GAM gives InSn3O (Pm-3m, cubic) ((001) biaxial strain, ε = -1%) a density of states within about 0.2 eV of the Fermi level of 0.401 states/eV per atom, an energy relative to the unstrained cell of 1.953 meV/atom and a mean in-plane stress, positive in tension of -1.062 GPa.
vdW-DF2 gives Ga2CoHf6 (P-62m, hexagonal) (pressurized to 8 GPa) a density of states within about 0.2 eV of the Fermi level of 1.070 states/eV per atom.
PBEsol gives NbSi4GeC4 (Cm, monoclinic) a density of states within about 0.2 eV of the Fermi level of 0.282 states/eV per atom, a shear modulus (Hill average) of 84.68 GPa, a Young's modulus (Hill average) of 218.6 GPa, a Poisson's ratio (Hill average) of 0.291, a longitudinal speed of sound in a polycrystal of 8.156 km/s and a transverse speed of sound in a polycrystal of 4.431 km/s.
r2SCAN gives Al2Fe3Si (P-3m1, trigonal) ((0001) biaxial strain, ε = +2%) (remark: doubtful) a density of states within about 0.2 eV of the Fermi level of 0.795 states/eV per atom, a spin polarisation near the Fermi level of -67.56 %, a largest spin moment on one atom of 0.975 μB, an energy relative to the unstrained cell of 10.83 meV/atom and a mean in-plane stress, positive in tension of 7.407 GPa.
HSE06 predicts that ZrTiAg (P4/mmm) (on the lattice of ZrTiCu) has a density of states within about 0.2 eV of the Fermi level of 0.321 states/eV per atom.
SCAN+rVV10 predicts that IrZrAs (P-62m, hexagonal) has a density of states within about 0.2 eV of the Fermi level of 0.613 states/eV per atom.
SG4 predicts that CdAg2AuSc4 (R-3m, rhombohedral) (uniaxial [0001] strain of +1%) has a density of states within about 0.2 eV of the Fermi level of 0.881 states/eV per atom.
PBEsol predicts that ZnRh2Nb (I4/mmm, tetragonal) (+3.6% shear deformation between [001] and [110]) has a density of states within about 0.2 eV of the Fermi level of 0.385 states/eV per atom, a mean Fermi velocity of 5.599 10⁵ m/s, an energy relative to the unstrained cell of 6.392 meV/atom and a shear stress of 3.938 GPa.